First-principles data

Task: estimate the r²SCAN result for MnCu<sub>6</sub>Au<sub>12</sub> [No. 148].
Answer: convex hull distance ΔE<sub>hull</sub> 27 meV/atom, cohesive energy (E<sub>coh</sub>) 3.62 eV per atom, DOS at E<sub>F</sub> 0.26 per eV per atom, band-structure Sommerfeld coefficient γ<sub>band</sub> 11.8 mJ/(mol K²), ρ 15.64 g cm⁻³ and heat of formation with spin-orbit effects included -0.076 eV per atom

Task: estimate the r²SCAN result for AlN.
Answer: wavenumber of the lowest-lying optical phonon at the Brillouin zone centre (negative if imaginary) 249.9 1/cm, mean coefficient of linear thermal expansion at T = 300 K 2.827 ppm/K, linear thermal expansivity normal to the c-axis at 300 K 3.011 ppm/K, linear thermal expansivity along c at 300 K 2.459 ppm/K, macroscopic Grüneisen parameter at 300 K 0.755 and C<sub>p</sub>(300 K) 29.74 J/(mol K)
Experiment gives it a linear thermal expansion coefficient of 4.6 10⁻⁶/K (98% AlN ceramic), a linear thermal expansion coefficient of 5.3 10⁻⁶/K (wurtzite, in the basal plane, 293 to 1073 K, X-ray diffraction), a linear thermal expansion coefficient of 4.2 10⁻⁶/K (hexagonal, along c) and a heat capacity of 30.2 J/(mol K) (ceramic, 300 K).

Q: What does r2SCAN, harmonic give for Nb<sub>2</sub>NiSi<sub>2</sub> [No. 71]?
A: The r²SCAN-calculated S<sub>vib</sub> at 298 K is 114.0 J/(mol K), the max. phonon frequency at q = 0 (r2SCAN, without NAC) is 485 1/cm, the r2SCAN most negative phonon frequency (0 if no imaginary modes) is 0 1/cm, the lowest zone-centre optical mode frequency calculated with r2SCAN (negative if imaginary) is 124 1/cm, the r²SCAN mean phonon frequency is 269 1/cm and the ZPVE (r²SCAN) is 50.1 meV/atom.

Q: What does r²SCAN give for CaMg2Au [Cmcm]?
A: The vibrational entropy at 50 K is 18.4 J/(mol K), the vibrational entropy at 100 K is 53.2 J/(mol K), the vibrational entropy at 200 K is 108.0 J/(mol K), the vibrational entropy at 298 K is 144.8 J/(mol K), the vibrational entropy at 600 K is 212.8 J/(mol K) and the vibrational entropy at 1000 K is 263.2 J/(mol K).

Task: estimate the PBEsol+DMFT result for the (001) surface of Ta2Pd [P4/nmm] (9.3 Å film).
Answer: coefficient of the T-linear term in the electronic heat capacity 6.972 mJ/(mol K²)

Task: estimate the r²SCAN result for BeSnAsP [I212121].
Answer: vibrational entropy at 50 K 9.6 J/(mol K), vibrational entropy at 100 K 30.8 J/(mol K), vibrational entropy at 200 K 71.2 J/(mol K), vibrational entropy at 298 K 102.4 J/(mol K), vibrational entropy at 600 K 166.0 J/(mol K) and vibrational entropy at 1000 K 215.2 J/(mol K)

Q: What does PBEsol+DMFT give for Hf<sub>2</sub>Ti<sub>2</sub>O [No. 164] (on the lattice of Hf2Zr2O)?
A: The coefficient of the T-linear term in the electronic heat capacity is 13.760 mJ/(mol K²).

Task: estimate the r²SCAN result for Ba<sub>8</sub>Sn<sub>2</sub>Ge [No. 12].
Answer: convex hull distance ΔE<sub>hull</sub> 66 meV/atom, cohesive energy (E<sub>coh</sub>) 2.95 eV per atom, DOS at E<sub>F</sub> 0.41 per eV per atom, band-structure Sommerfeld coefficient γ<sub>band</sub> 10.7 mJ/(mol K²), ρ 4.67 g cm⁻³ and heat of formation with spin-orbit effects included -0.529 eV per atom

Q: What does r²SCAN give for LaAl<sub>6</sub> [No. 125]?
A: The convex hull distance ΔE<sub>hull</sub> is 70 meV/atom, the cohesive energy (E<sub>coh</sub>) is 3.85 eV per atom, the DOS at E<sub>F</sub> is 0.17 per eV per atom, the band-structure Sommerfeld coefficient γ<sub>band</sub> is 2.73 mJ/(mol K²) and the ρ is 3.47 g cm⁻³.

Task: estimate the r²SCAN result for NaMnHfS4 [Cm].
Answer: convex hull distance ΔE<sub>hull</sub> 35 meV/atom, cohesive energy (E<sub>coh</sub>) 4.63 eV per atom, DOS at E<sub>F</sub> 0.18 per eV per atom, band-structure Sommerfeld coefficient γ<sub>band</sub> 2.94 mJ/(mol K²), ρ 4.12 g cm⁻³ and heat of formation with spin-orbit effects included -1.415 eV per atom

Q: What does r²SCAN give for PuMn<sub>2</sub> [No. 166]?
A: The convex hull distance ΔE<sub>hull</sub> is 0.0 meV/atom, the cohesive energy (E<sub>coh</sub>) is 3.35 eV per atom, the DOS at E<sub>F</sub> is 0.59 per eV per atom, the band-structure Sommerfeld coefficient γ<sub>band</sub> is 4.14 mJ/(mol K²), the ρ is 10.85 g cm⁻³ and the heat of formation with spin-orbit effects included is -0.128 eV per atom.
In the lab, PuMn2 (Cu2Mg type, Fd-3m) shows a density of 11.95 g/cm³ (X-ray).

Q: What does r²SCAN give for Mg<sub>3</sub>Ni<sub>2</sub>Ga<sub>2</sub> [No. 57]?
A: The convex hull distance ΔE<sub>hull</sub> is 32 meV/atom, the cohesive energy (E<sub>coh</sub>) is 3.17 eV per atom, the DOS at E<sub>F</sub> is 0.37 per eV per atom, the band-structure Sommerfeld coefficient γ<sub>band</sub> is 6.02 mJ/(mol K²) and the ρ is 4.81 g cm⁻³.